DFT results

Calculations on ordered Cd0.5Mg0.5S0.5Se0.5 (P-4m2) with hybrid DFT (HSE06) yield a calculated band-gap energy of 2.7 eV.

With r²SCAN+rVV10, we obtain for Ba2Sn3S8 (C2/m) (calculated at 300 K) a phonon thermal conductivity along the a axis of 2.1 W/(m K), a b-axis lattice thermal conductivity of 1.9 W/(m K) and a lattice thermal conductivity along the c axis of 2.9 W/(m K).

With r²SCAN+rVV10, we obtain for BaUTe6 (P21/c) a hole mass parallel to the c-axis of 0.97 m0 and a hole effective mass along [010] of 24 m0.

With DFT (r2SCAN), we obtain for the (101) facet of SrNi2Sn2 (P4/nmm) (outermost layer a half layer of Sr, subsurface NiSn) a work function of 3.0 eV.

Calculations on PuCu2Si2 (I4/mmm) with DFT (r2SCAN) yield a maximum integrated spin magnetization within an atomic sphere of 4.84 μB.

With rVV10, we obtain for ordered W0.25Mo0.75Te2 (Imm2) (+1.5% (010) biaxial strain) a wavenumber of the lowest-lying optical phonon at the Brillouin zone centre (negative if imaginary) of 22.06 cm-1.

Calculations on YFe2B2C (I4/mmm) with DFT (r2SCAN) yield an occupation n_2p per C atom of 3.3 and a C 2p-band center vs. E_F (occupied states) of -4.89 eV.

Calculations on NiRhCu2 (C2/m) with DFT (r2SCAN) yield a perceptual lightness L* of 84, an a* (CIELAB colour) of 0.00, a b* of 3 and a colour coordinate C* (CIELAB) of 3.

Calculations on HfZn2In (P4/mmm) with DFT (r2SCAN) yield a calculated electronic band gap E_g with SOC included of 0.00 eV.

With DFT (r2SCAN), we obtain for BiRhF6 (R-3) a high-frequency relative permittivity of 3.35, an ionic permittivity of 6.13, a real part of the refractive index of 1.83, a n_max − n_min of 0.079, a reflectivity below the band gap of 0.086 and an optical polarizability of 12.3 Å³ per formula unit.

With DFT (r2SCAN), we obtain for Rb2Li5B7O14 (Ama2) (remark: signs depend on the cell's orientation) a frequency-doubling coefficient d33 of 0.58 pm/V, a frequency-doubling coefficient d32 of -0.42 pm/V and a frequency-doubling coefficient d31 of -0.40 pm/V.

With DFT (r2SCAN), we obtain for Na6CaBi2Mg2HgO12 (P2) a modulus of elasticity in shear of 51.4 GPa and a tensile modulus of 129 GPa.

Calculations on MgGa2O4 (R3m) with DFT (r2SCAN) yield an n-type DOS effective mass of 0.28 m0, a CB effective density of states at 300 K of 3.8e+18 cm^-3, an energy separation to the next conduction band of 3.04 eV, a hole mass of 4.3 m0, a hole DOS mass m_dh of 4.6 m0 and a valence-band effective DOS at 300 K of 2.5e+20 cm^-3.

Calculations on LiMg(SO4)F (P-1) with DFT (r2SCAN) yield a hole effective mass at 15° from [101] of 6.0 m0, an effective hole mass along a direction 10 degrees from the crystallographic b axis of 8.5 m0 and a hole effective mass at 20° from the a axis of 39 m0.

Calculations on Ba6PdAg2N (P21/c) with DFT (r2SCAN) yield a free-carrier plasma frequency of 1.63 eV, a Fermi-surface rms average of v_F of 2.25 ×10⁵ m/s, a ρ_0λ product of 44.9 ×10⁻¹⁶ Ω m², a lowest free-carrier plasma energy of 1.54 eV, a largest principal plasma frequency of 1.75 eV and a ρ_0λ along the best axis of 39.2 ×10⁻¹⁶ Ω m².

With hybrid DFT (HSE06), we obtain for C10H8Cl3N3OS (P-1) a calculated band-gap energy of 2.2 eV.

With hybrid DFT (HSE06), we obtain for ScNb2Al (P4/mmm) an E_f of -0.2 eV atom⁻¹.

With PET-OMat-S (machine-learned potential), we obtain for ordered CoGe0.2Si0.8 (P4/m) an E_f of -0.3 eV atom⁻¹.

Calculations on TaWB (Cmcm) with DFT (r2SCAN) yield a free-carrier plasma frequency of 4.64 eV, a Fermi-surface rms average of v_F of 6.06 ×10⁵ m/s, a ρ_0λ product of 15.5 ×10⁻¹⁶ Ω m², a lowest free-carrier plasma energy of 4.49 eV, a largest principal plasma frequency of 4.76 eV and a ρ_0λ along the best axis of 14.6 ×10⁻¹⁶ Ω m².

Calculations on C2BrNO (P-1) (at 4.5 gigapascals) with r²SCAN+D3(BJ) yield a mean atomic volume of 15 A^3/atom.

With r²SCAN+rVV10 shifted to the HSE06 gap, we obtain for AgSeCl5 (C2/c) a RI at 589 nm (along b) of 2.14, a principal refractive index at 589 nm (22° from a) of 2.22 and a refractive index at 49° from [001] at a wavelength of 589 nm of 2.79.

Calculations on Sc12Co5Zn (Immm) with DFT (r2SCAN) yield a V_zz(Zn) of 3.61 ×10²¹ V/m², a quadrupole asymmetry parameter for zinc of 0.39, a magnitude of the Zn quadrupole coupling constant of 10.6 MHz and a highest-frequency Zn NQR line of 3.10 MHz.

Calculations on the (100) facet of ScRh2Al (Fm-3m) (outermost layer 2 Rh, subsurface ScAl and, on the other side, outermost layer ScAl, subsurface 2 Rh) with DFT (r2SCAN) yield a surface energy γ̄ (mean of top and bottom surfaces) of 2.50 J m⁻² and an average tensile surface stress (τ_11 + τ_22)/2 of 2.3 N/m.

Calculations on NaHI2O6 (C2/c) with DFT (r2SCAN) yield a V_zz(Na) of -0.93 ×10²¹ V/m², a quadrupole asymmetry parameter for sodium of 0.96, a magnitude of the Na quadrupole coupling constant of 2.33 MHz, a highest-frequency Na NQR line of 1.33 MHz, a V_zz(H) of 0.59 ×10²¹ V/m² and a quadrupole asymmetry parameter for hydrogen of 0.20.